First-principles data

Calculations on Pa2ThO7 (space group R-3m, #166) with r2SCAN shifted to the HSE06 gap yield an energy at which direct absorption first reaches 1 per micrometre of 4.69 eV, a calculated blueshift of the absorption onset from the bandgap of 0.08 eV, an energy at which direct absorption first reaches 10 per micrometre of 4.72 eV, a direct absorption coefficient at 589 nm of 0.00 per μm and an ideal PCE at 0.5 μm absorber thickness (direct transitions only) of 0.0 %. Calculations on W2NaCs3O8 (space group P-3m1, #164) with r2SCAN shifted to the HSE06 gap yield an energy at which direct absorption first reaches 1 per micrometre of 6.66 eV, a calculated blueshift of the absorption onset from the bandgap of 0.08 eV, an energy at which direct absorption first reaches 10 per micrometre of 6.71 eV, a direct absorption coefficient at 589 nm of 0.00 per μm and an ideal PCE at 0.5 μm absorber thickness (direct transitions only) of 0.0 %. Calculations on CdNaCsCl4 (space group P21/m, #11) with r2SCAN+rVV10 shifted to the HSE06 gap yield an energy at which direct absorption first reaches 1 per micrometre of 5.32 eV, a calculated blueshift of the absorption onset from the bandgap of 0.06 eV, an energy at which direct absorption first reaches 10 per micrometre of 5.86 eV, a direct absorption coefficient at 589 nm of 0.00 per μm and an ideal PCE at 0.5 μm absorber thickness (direct transitions only) of 0.0 %. With r2SCAN+U shifted to the HSE06 gap, we obtain for WMnCoO6 (space group P-31c, #163) an energy at which direct absorption first reaches 1 per micrometre of 2.93 eV, a calculated blueshift of the absorption onset from the bandgap of 0.15 eV, an energy at which direct absorption first reaches 10 per micrometre of 3.13 eV, a direct absorption coefficient at 589 nm of 0.00 per μm and an ideal PCE at 0.5 μm absorber thickness (direct transitions only) of 5.0 %. Calculations on CsBiSiO4 (space group P21/m) with r2SCAN shifted to the HSE06 gap yield an energy at which direct absorption first reaches 1 per micrometre of 4.90 eV, a calculated blueshift of the absorption onset from the bandgap of 0.05 eV, an energy at which direct absorption first reaches 10 per micrometre of 5.63 eV, a direct absorption coefficient at 589 nm of 0.00 per μm and an ideal PCE at 0.5 μm absorber thickness (direct transitions only) of 0.0 %. Calculations on RbBrO3 (space group R3m) with r2SCAN shifted to the HSE06 gap yield an energy at which direct absorption first reaches 1 per micrometre of 5.41 eV, a calculated blueshift of the absorption onset from the bandgap of 0.00 eV, an energy at which direct absorption first reaches 10 per micrometre of 5.67 eV, a direct absorption coefficient at 589 nm of 0.00 per μm and an ideal PCE at 0.5 μm absorber thickness (direct transitions only) of 0.0 %. With r2SCAN shifted to the HSE06 gap, we obtain for U2ScNa3N6 (space group C2/m, #12) an energy at which direct absorption first reaches 1 per micrometre of 2.89 eV, a calculated blueshift of the absorption onset from the bandgap of 0.27 eV, an energy at which direct absorption first reaches 10 per micrometre of 3.26 eV, a direct absorption coefficient at 589 nm of 0.00 per μm and an ideal PCE at 0.5 μm absorber thickness (direct transitions only) of 5.3 %. With r2SCAN shifted to the HSE06 gap+SOC, we obtain for Ba3Ir2H12 (space group P-3m1) an energy at which direct absorption first reaches 1 per micrometre of 4.26 eV, a calculated blueshift of the absorption onset from the bandgap of 0.18 eV, an energy at which direct absorption first reaches 10 per micrometre of 4.92 eV, a direct absorption coefficient at 589 nm of 0.00 per μm and an ideal PCE at 0.5 μm absorber thickness (direct transitions only) of 0.0 %. Calculations on Ti2Cr3La3Ba2O15 (space group Cmmm, #65) with r2SCAN+U shifted to the HSE06 gap yield an energy at which direct absorption first reaches 1 per micrometre of 2.96 eV, a calculated blueshift of the absorption onset from the bandgap of 0.07 eV, an energy at which direct absorption first reaches 10 per micrometre of 3.58 eV, a direct absorption coefficient at 589 nm of 0.00 per μm and an ideal PCE at 0.5 μm absorber thickness (direct transitions only) of 4.5 %. Calculations on CaNb2O21P6 (space group C2/m, #12) with r2SCAN shifted to the HSE06 gap yield an energy at which direct absorption first reaches 1 per micrometre of 4.47 eV, a calculated blueshift of the absorption onset from the bandgap of 0.42 eV, an energy at which direct absorption first reaches 10 per micrometre of 4.84 eV, a direct absorption coefficient at 589 nm of 0.00 per μm and an ideal PCE at 0.5 μm absorber thickness (direct transitions only) of 0.0 %. Calculations on K2Mg(SeO4)2·6H2O (space group P21/c, #14) with r2SCAN shifted to the HSE06 gap yield an energy at which direct absorption first reaches 1 per micrometre of 6.80 eV, a calculated blueshift of the absorption onset from the bandgap of 0.55 eV, an energy at which direct absorption first reaches 10 per micrometre of 7.36 eV, a direct absorption coefficient at 589 nm of 0.00 per μm and an ideal PCE at 0.5 μm absorber thickness (direct transitions only) of 0.0 %. Calculations on (NH4)4P4S8·2H2O (space group Pbam) with r2SCAN+rVV10 shifted to the HSE06 gap yield an energy at which direct absorption first reaches 1 per micrometre of 3.73 eV, a calculated blueshift of the absorption onset from the bandgap of 0.16 eV, an energy at which direct absorption first reaches 10 per micrometre of 4.02 eV, a direct absorption coefficient at 589 nm of 0.00 per μm and an ideal PCE at 0.5 μm absorber thickness (direct transitions only) of 0.5 %. Calculations on TaO2F (space group Imma, #74) with r2SCAN shifted to the HSE06 gap yield an energy at which direct absorption first reaches 1 per micrometre of 4.26 eV, a calculated blueshift of the absorption onset from the bandgap of 0.17 eV, an energy at which direct absorption first reaches 10 per micrometre of 4.83 eV, a direct absorption coefficient at 589 nm of 0.00 per μm and an ideal PCE at 0.5 μm absorber thickness (direct transitions only) of 0.0 %. With r2SCAN+U shifted to the HSE06 gap, we obtain for SnCoZnF6 (space group P312, #149) an energy at which direct absorption first reaches 1 per micrometre of 5.12 eV, a calculated blueshift of the absorption onset from the bandgap of 0.58 eV, an energy at which direct absorption first reaches 10 per micrometre of 5.32 eV, a direct absorption coefficient at 589 nm of 0.00 per μm and an ideal PCE at 0.5 μm absorber thickness (direct transitions only) of 0.0 %. Calculations on EuB2S4 (space group P21/c, #14) with r2SCAN shifted to the HSE06 gap yield an energy at which direct absorption first reaches 1 per micrometre of 3.04 eV, a calculated blueshift of the absorption onset from the bandgap of 0.11 eV, an energy at which direct absorption first reaches 10 per micrometre of 3.14 eV, a direct absorption coefficient at 589 nm of 0.00 per μm and an ideal PCE at 0.5 μm absorber thickness (direct transitions only) of 4.0 %. Calculations on LuKS2 (space group P63/mmc, #194) with r2SCAN+rVV10 shifted to the HSE06 gap yield an energy at which direct absorption first reaches 1 per micrometre of 4.17 eV, a calculated blueshift of the absorption onset from the bandgap of 0.87 eV, an energy at which direct absorption first reaches 10 per micrometre of 4.23 eV, a direct absorption coefficient at 589 nm of 0.00 per μm and an ideal PCE at 0.5 μm absorber thickness (direct transitions only) of 0.0 %. With r2SCAN shifted to the HSE06 gap, we obtain for In2P2O7 (space group P21/c, #14) an energy at which direct absorption first reaches 1 per micrometre of 5.02 eV, a calculated blueshift of the absorption onset from the bandgap of 0.18 eV, an energy at which direct absorption first reaches 10 per micrometre of 5.08 eV, a direct absorption coefficient at 589 nm of 0.00 per μm and an ideal PCE at 0.5 μm absorber thickness (direct transitions only) of 0.0 %. Calculations on CoMoO3(SeO3)·H2O (space group P-1, #2) with r2SCAN+U shifted to the HSE06 gap yield an energy at which direct absorption first reaches 1 per micrometre of 3.42 eV, a calculated blueshift of the absorption onset from the bandgap of 0.07 eV, an energy at which direct absorption first reaches 10 per micrometre of 3.80 eV, a direct absorption coefficient at 589 nm of 0.00 per μm and an ideal PCE at 0.5 μm absorber thickness (direct transitions only) of 1.6 %. Calculations on Cs3LaDy2Se6 (space group C2/m) with r2SCAN+rVV10 shifted to the HSE06 gap (remark: 4f levels left out) yield an energy at which direct absorption first reaches 1 per micrometre of 3.23 eV, a calculated blueshift of the absorption onset from the bandgap of 0.55 eV, an energy at which direct absorption first reaches 10 per micrometre of 3.37 eV, a direct absorption coefficient at 589 nm of 0.00 per μm and an ideal PCE at 0.5 μm absorber thickness (direct transitions only) of 2.3 %. Calculations on SrRb2As2O7 (space group C2/c, #15) with r2SCAN shifted to the HSE06 gap yield an energy at which direct absorption first reaches 1 per micrometre of 6.16 eV, a calculated blueshift of the absorption onset from the bandgap of 0.58 eV, an energy at which direct absorption first reaches 10 per micrometre of 6.81 eV, a direct absorption coefficient at 589 nm of 0.00 per μm and an ideal PCE at 0.5 μm absorber thickness (direct transitions only) of 0.0 %. Calculations on Cr2GdCsO8 (space group P-3m1, #164) with r2SCAN shifted to the HSE06 gap yield an energy at which direct absorption first reaches 1 per micrometre of 4.16 eV, a calculated blueshift of the absorption onset from the bandgap of 0.11 eV, an energy at which direct absorption first reaches 10 per micrometre of 4.23 eV, a direct absorption coefficient at 589 nm of 0.00 per μm and an ideal PCE at 0.5 μm absorber thickness (direct transitions only) of 0.0 %. With r2SCAN+rVV10 shifted to the HSE06 gap, we obtain for C10H28Cl4N4O4 (space group P-1, #2) an energy at which direct absorption first reaches 1 per micrometre of 7.16 eV, a calculated blueshift of the absorption onset from the bandgap of 0.15 eV, an energy at which direct absorption first reaches 10 per micrometre of 7.39 eV, a direct absorption coefficient at 589 nm of 0.00 per μm and an ideal PCE at 0.5 μm absorber thickness (direct transitions only) of 0.0 %.